Computed values

Q: What does r²SCAN+U give for Ce2NCl3 [Ibam]?
A: The elastic constant (C11) is 72.6 GPa, the elastic constant (C12) is 35.2 GPa, the elastic constant (C13) is 19.4 GPa, the elastic constant (C22) is 86.6 GPa, the elastic constant (C23) is 32.2 GPa and the elastic constant (C33) is 107 GPa.

Q: What does DFT-r2SCAN give for KSmHP3O10 [P-1, no. 2]?
A: The elastic constant (C24) is 11.2 GPa, the elastic constant (C25) is 3.4 GPa, the elastic constant (C26) is 0.2 GPa, the elastic constant (C34) is 12.2 GPa, the elastic constant (C35) is 2.9 GPa and the elastic constant (C36) is 5.8 GPa.

Task: estimate the DFT-r2SCAN result for Cu3OF5 [P-1, no. 2].
Answer: elastic constant (C24) -19.0 GPa, elastic constant (C25) 3.3 GPa, elastic constant (C26) 13.5 GPa, elastic constant (C34) -20.8 GPa, elastic constant (C35) 12.5 GPa and elastic constant (C36) 1.5 GPa

Q: What does DFT-r2SCAN give for Chevrel-phase TmMo6S8?
A: The elastic constant (C11) is 134 GPa, the elastic constant (C12) is 56.0 GPa, the elastic constant (C13) is 73.9 GPa, the elastic constant (C33) is 256 GPa, the elastic constant (C44) is 58.9 GPa and the elastic constant (C14) is 20.5 GPa.

Q: What does DFT-r2SCAN give for HoB12 [Fm-3m]?
A: The elastic constant (C11) is 445 GPa, the elastic constant (C12) is 116 GPa and the elastic constant (C44) is 252 GPa.

Q: What does DFT-r2SCAN give for Pt2Cu2Au3 [P-1, no. 2]?
A: The elastic constant (C24) is 0.5 GPa, the elastic constant (C25) is 2.7 GPa, the elastic constant (C26) is -17.0 GPa, the elastic constant (C34) is -10.6 GPa, the elastic constant (C35) is -2.3 GPa and the elastic constant (C36) is 2.6 GPa.

Task: estimate the DFT-r2SCAN result for Tl2Re3S6 [C2/c, no. 15].
Answer: elastic constant (C11) 77.3 GPa, elastic constant (C12) 25.8 GPa, elastic constant (C13) 21.8 GPa, elastic constant (C22) 62.8 GPa, elastic constant (C23) 34.3 GPa and elastic constant (C33) 79.8 GPa

Task: estimate the DFT-r2SCAN result for Ti5Ta5Nb2 [P-1, no. 2].
Answer: elastic constant (C24) -0.5 GPa, elastic constant (C25) 4.9 GPa, elastic constant (C26) -6.3 GPa, elastic constant (C34) -0.9 GPa, elastic constant (C35) -5.1 GPa and elastic constant (C36) 4.4 GPa

Q: What does DFT-r2SCAN give for Hf4CoNi [I422, no. 97]?
A: The elastic constant (C11) is 187 GPa, the elastic constant (C12) is 165 GPa, the elastic constant (C13) is 85.5 GPa, the elastic constant (C33) is 153 GPa, the elastic constant (C44) is 39.6 GPa and the elastic constant (C66) is 38.9 GPa.

Task: estimate the DFT-r2SCAN result for Ca2MgCu2 [Immm, no. 71].
Answer: elastic constant (C44) 15.6 GPa, elastic constant (C55) 29.5 GPa and elastic constant (C66) 22.5 GPa

Task: estimate the DFT-r2SCAN result for GdWB4 [Pbam].
Answer: elastic constant (C11) 501 GPa, elastic constant (C12) 78.1 GPa, elastic constant (C13) 104 GPa, elastic constant (C22) 497 GPa, elastic constant (C23) 113 GPa and elastic constant (C33) 436 GPa

Q: What does r²SCAN+rVV10 give for C9H7Mo2N7O6 [P-1, no. 2]?
A: The elastic constant (C44) is 5.0 GPa, the elastic constant (C55) is 19.7 GPa, the elastic constant (C66) is 12.5 GPa, the elastic constant (C14) is 6.1 GPa, the elastic constant (C15) is 8.3 GPa and the elastic constant (C16) is -2.4 GPa.

Q: What does r²SCAN+U give for CaZn2MnF8 [I-4] (remark: elastically unstable)?
A: The elastic constant (C11) is 140 GPa, the elastic constant (C12) is 76.3 GPa, the elastic constant (C13) is 52.7 GPa, the elastic constant (C33) is 128 GPa, the elastic constant (C44) is 15.9 GPa and the elastic constant (C66) is 0.9 GPa.

Task: estimate the DFT-r2SCAN result for Nb5CrRu4 [P4/mmm, no. 123].
Answer: elastic constant (C11) 393 GPa, elastic constant (C12) 151 GPa, elastic constant (C13) 170 GPa, elastic constant (C33) 335 GPa, elastic constant (C44) 66.3 GPa and elastic constant (C66) 68.1 GPa

Q: What does DFT-r2SCAN give for YMg2Zn [Cmcm, no. 63]?
A: The elastic constant (C44) is 38.0 GPa, the elastic constant (C55) is 63.7 GPa and the elastic constant (C66) is 47.9 GPa.

Q: What does r²SCAN+U give for cubic cobalt(II,III) oxide?
A: The elastic constant (C11) is 302 GPa, the elastic constant (C12) is 179 GPa and the elastic constant (C44) is 113 GPa.